Calculated properties

| Formula | Symmetry | Case | Functional | Remark | Result |
|---|---|---|---|---|---|
| PaNa4F10 | P4/m | - | HSE06 | - | calculated electronic band gap 3.89 eV |
| NbMnBa2S6 | Fm-3m | - | r2SCAN | - | shortest Mn–S bond length 2.42 Å; shortest Nb–S bond length 2.43 Å; shortest Ba–S bond length 3.43 Å |
| TiHfPt2Ba4O12 | R3m | - | r²SCAN+rVV10 | - | V/N 14.1 Å³ per atom |
| Pd2Ba3P3 | Cmcm | - | r²SCAN+rVV10 | - | L* (CIELAB colour) 63; a* coordinate in CIELAB color space 1; color parameter b* 0.00; C* (CIELAB color) 1 |
| AlK3As2 | P-1 | hydrogen interstitial (H_i) | r²SCAN+rVV10 with HSE06 band edges | further charges may be stable | (1-/1+) thermodynamic transition level above the valence band edge 0.39 eV; (1-/1+) thermodynamic transition level below the conduction band edge 0.77 eV |
| Ta10CoBa4O30 | Imm2 | - | HSE06 | - | bandgap calculated with spin–orbit coupling (SOC) 3.88 eV |
| InPd4Ba4 | P4_2/n | - | r2SCAN | - | Ba 5d projected DOS at the Fermi level (states/eV per Ba atom) 0.65; Pd 4d projected DOS at the Fermi level (states/eV per Pd atom) 0.15; In 5s projected DOS at the Fermi level (states/eV per In atom) 0.10; In 5p projected DOS at the Fermi level (states/eV per In atom) 0.76 |
| Mn3ScSi2 | P6/mmm | - | r2SCAN | - | real part of the dielectric constant at a wavelength of 633 nm 7.1; imaginary part of the dielectric function at 633 nm 22 |
| FeCm2SbO7 | Imma | 121Sb Mössbauer spectrum | r2SCAN | - | Sb isomer shift δ (vs. InSb) 7.70 mm/s; Sb Mössbauer quadrupole coupling constant e²qQ -5.54 mm/s; principal EFG component Vzz at the Sb site 12.6 ×10²¹ V/m²; asymmetry parameter of the electric field gradient at Sb 0.31 |
| rhombohedral Bi (01-12) on a rutile-type CoF2 (100) substrate | - | - | r²SCAN+rVV10 | this method failed a lab check: work of separation | ideal work of separation (W_sep) 0.31 J/m^2 |
| AlAcF6 | R-3m | - | r2SCAN | - | effective mass of electrons in the (001) plane 0.47 m_e; effective mass of electrons along the crystallographic c axis 0.43 m_e |
| AuMgCa4 | F-43m | - | MACE-MPA-0 (machine-learned potential) | - | Voigt–Reuss–Hill shear modulus 13.04 GPa; VRH Young's modulus 33.73 GPa; elastic stiffness c11 48.44 GPa; elastic stiffness c12 16.57 GPa; elastic stiffness c44 11.40 GPa; isotropic Poisson ratio (VRH) 0.293 |
| NbSeTe | - | freestanding sheet, bilayer, parallel stacking, Se over Nb | rev-vdW-DF2 | - | electronic density of states near the Fermi level (within about 0.2 eV) 1.038 states/eV per atom |
| AgKPO4 | Pna2_1 | - | r2SCAN | - | largest spin magnetic moment in an atom-centered sphere 0.26 μB; splitting between spin-up and spin-down bands averaged over the top 1 eV of filled states 0.008 eV; avg. spin splitting (CBM to CBM + 1 eV) 0.005 eV; total energy of the lowest non-AM ordering minus that of the lowest AM ordering 0.0 meV per magnetic atom |
| Ge5Te4Se | C2/m | - | HSE06 + spin-orbit coupling | - | intrinsic σ/τ along the most conductive axis at 600 K 0.61 ×10¹⁸ per Ω m s; intrinsic σ/τ along the most conductive axis at 900 K 3.5 ×10¹⁸ per Ω m s |
| WInN2 | P-6m2 | - | r2SCAN | - | V/N 13.1 Å³ per atom |
| Fe2ZrSr3O9 | P4/mmm | - | SevenNet-l3i5 (machine-learned potential) | - | V/N 13.0 Å³ per atom |
| Zn11Y3 | Immm | - | r2SCAN | - | electron-phonon resistivity at 300 K 31.0 μΩ-cm |
| Zn7MgSe8 | F-43m | holes | HSE06 + spin-orbit coupling | - | thermopower at 900 K for a doping level of 1e+18 cm⁻³ 671 μV K⁻¹; thermopower at 900 K for a doping level of 1e+19 cm⁻³ 473 μV K⁻¹; thermopower at 900 K for a doping level of 1e+20 cm⁻³ 280 μV K⁻¹; thermopower at 900 K for a doping level of 1e+21 cm⁻³ 117 μV K⁻¹ |
| KUSi2O7 | P4/mbm | - | r²SCAN+U | - | principal EFG component Vzz at the K site -0.41 ×10²¹ V/m²; asymmetry parameter of the electric field gradient at K 0.37; K NQCC (absolute value) 0.599 MHz; K NQR frequency ν_NQR (highest line) 0.306 MHz; principal EFG component Vzz at the Si site 1.69 ×10²¹ V/m²; asymmetry parameter of the electric field gradient at Si 0.69 |
| rhombohedral As (0001) on a β-BaCu4S3 (010) substrate | - | - | r²SCAN+rVV10 | this method failed a lab check: work of separation | ideal work of separation (W_sep) 0.517 J/m^2 |
| Al5RhNi4 | P4/mmm | - | PET-OMat-S (machine-learned potential) | - | bulk modulus B 164 GPa |
| CoRuRh2Ir4 | P2/m | - | r2SCAN | - | mean atoms-in-molecules (AIM) basin volume for Co 9.9 Å³; mean atoms-in-molecules (AIM) basin volume for Ru 13.4 Å³; mean atoms-in-molecules (AIM) basin volume for Rh 13.2 Å³; mean atoms-in-molecules (AIM) basin volume for Ir 14.9 Å³ |
| 4H-SiC/Zr0.6Sc0.4O1.8 interface | - | - | r²SCAN with hybrid band edges | a learned potential made the glass | valence band offset (barrier for holes from 4H-SiC into Zr0.6Sc0.4O1.8) 2.12 eV |